First-principles data

r²SCAN predicts that zinc aluminum sulfide (ZnAl<sub>2</sub>S<sub>4</sub>) [No. 121] (remark: signs depend on the cell's orientation) has a d<sub>14</sub> of -3.3 pC/N and a d<sub>36</sub> of -3.1 pC/N. r²SCAN gives ordered Mg<sub>0.75</sub>Zn<sub>0.25</sub>O [No. 8] (remark: signs depend on the cell's orientation) a d<sub>31</sub> of -10.6 pC/N, a d<sub>32</sub> of 4.7 pC/N, a d<sub>33</sub> of 3.8 pC/N and a d<sub>35</sub> of -10.2 pC/N. r²SCAN gives barium bismuth gallium oxide (BaBi<sub>2</sub>Ga<sub>2</sub>O<sub>7</sub>) [No. 5] (remark: signs depend on the cell's orientation) a d<sub>14</sub> of 8.0 pC/N, a d<sub>16</sub> of 9.0 pC/N, a d<sub>21</sub> of 1.8 pC/N, a d<sub>22</sub> of -3.5 pC/N, a d<sub>23</sub> of 11.0 pC/N and a d<sub>25</sub> of 0.8 pC/N. r²SCAN predicts that AlSrSiH [No. 156] (remark: signs depend on the cell's orientation) has a d<sub>15</sub> of -0.3 pC/N, a d<sub>22</sub> of 2.8 pC/N, a d<sub>31</sub> of 0.4 pC/N and a d<sub>33</sub> of -8.9 pC/N. r²SCAN predicts that ScTaSi2O8 [I-4m2] (remark: signs depend on the cell's orientation) has a d<sub>15</sub> of 4.2 pC/N and a d<sub>31</sub> of 0.9 pC/N. r²SCAN+rVV10 and r²SCAN predicts that ordered ZnTe<sub>0.5</sub>Se<sub>0.5</sub> [No. 156] (remark: signs depend on the cell's orientation) has a d<sub>15</sub> of 1.3 pC/N, a d<sub>22</sub> of -2.5 pC/N, a d<sub>31</sub> of 0.0 pC/N and a d<sub>33</sub> of -0.1 pC/N. r²SCAN+U and HSE06 gives Zr11VO24 [P1] (remark: signs depend on the cell's orientation) a d<sub>31</sub> of 0.2 pC/N, a d<sub>32</sub> of -1.1 pC/N, a d<sub>33</sub> of 1.6 pC/N, a d<sub>34</sub> of -0.8 pC/N, a d<sub>35</sub> of 0.0 pC/N and a d<sub>36</sub> of 0.2 pC/N. r²SCAN gives Ge5Si11 [P1] (remark: signs depend on the cell's orientation) a d<sub>21</sub> of 0.0 pC/N, a d<sub>22</sub> of 0.0 pC/N, a d<sub>23</sub> of 0.0 pC/N, a d<sub>24</sub> of 0.0 pC/N, a d<sub>25</sub> of 0.0 pC/N and a d<sub>26</sub> of 0.0 pC/N.